First-principles data

Within r2SCAN meta-GGA, cubic Mg4Al6O12S [I-43m] is found to have a volume of the conventional unit cell of 621.9 Å³ and a number of atoms in the cell of 46.